According to r2SCAN, LaAuO3 [Pbcm, No. 57] (at 300 K) has an a-axis κ_ph within one 100 nm crystallite of 3.2 W/(m·K), a lattice thermal conductivity along the b axis within a single 100 nm grain of 3.8 W/(m·K) and a κ_L ∥ c (within one 100 nm grain) of 6.7 W/(m·K).

At the r2SCAN level, TaNb4V [P4/mmm, No. 123] shows a free-carrier plasma frequency of 5.48 eV, a root-mean-square Fermi velocity of 4.06 ×10⁵ m/s, a figure of merit ρ_0λ of 7.36 ×10⁻¹⁶ Ω m², a min. plasma freq. of 4.25 eV, a maximum plasma frequency of 6.00 eV and an electrical resistivity times electron mean free path (ρ·λ) for transport along the best axis of 6.08 ×10⁻¹⁶ Ω m².

At the r²SCAN+U shifted to the HSE06 gap level, RaCuFeF7 [C2, No. 5] shows a refractive index in the long-wavelength limit of 1.55, an optical permittivity ε_opt of 2.41, an index of refraction at 589 nm of 1.57, a long-wavelength birefringence of 0.024, a Δn(589 nm) of 0.026 and an Abbe number V_d of 64.

At the HISS level, MnNbSe3 [P21/m] (on the lattice of MnVSe3) shows a magnetic moment of 0.00 μB/atom.

At the vdW-DF3-opt2 level, Ba2GaSe4 [P21/c, No. 14] shows a formation energy per atom of -1.47 eV/atom.

At the r²SCAN with HSE06 band edges level, a Ce substitutional on Na (Ce_Na) in antiperovskite Na3OCl (remark: further charges may be stable) shows an emission bandwidth at 300 K for electron capture by a center of charge +3 of 0.80 eV.

According to r2SCAN, Fe2Rh3 [C2/m, No. 12] has an electric field gradient V_zz at Fe of -1.58 ×10²¹ V/m² and an iron electric field gradient (EFG) asymmetry parameter of 0.53.

At the r2SCAN level, DyCuPb [P63mc, No. 186] shows a B_0 of 79 GPa.

According to r²SCAN+rVV10, a film of tetragonal TiH2(101) on hexagonal AlN(11-20) (remark: this method failed a lab check: work of separation) has a work of separation of 1.58 J/m².

At the r2SCAN level, Cs2SeF2BrCl3 [Fmm2, No. 42] shows a mean nearest-neighbour (NN) separation for bromine of 2.599 Å.

According to r2SCAN, Mg12Zn6Ga [R-3, No. 148] has a ρλ product along the least favorable axis of 13.8 ×10⁻¹⁶ Ω m².

According to r²SCAN and r²SCAN+rVV10, Ca2Bi10O17 [P1, No. 1] (remark: signs depend on the cell's orientation) has an electro-optic coefficient r11 of 2.71 pm/V, an electro-optic coefficient r32 of -2.03 pm/V, an electro-optic coefficient r52 of -1.76 pm/V, an electro-optic coefficient r62 of 0.92 pm/V, an electro-optic coefficient r31 of 0.86 pm/V and an electro-optic coefficient r63 of -0.74 pm/V.

At the r²SCAN+U+rVV10 level, Co(N2H5)2(SO4)2 [P-1, No. 2] shows an energy separation to the next valence band of the same spin of 0.14 eV.

According to r2SCAN, Ca4As2S [I-42d] has a refractive index n_⊥ for polarisation normal to c of 2.674 and a refractive index for polarisation parallel to the c-axis of 2.705.

According to r2SCAN, TiMoNiGa5 [Pmm2, No. 25] has a cell volume per atom of 14.6 Å3/atom.

At the r2SCAN level, Mg5Ga3 [I4/mcm, No. 140] shows a formation energy per atom of -0.13 eV/atom.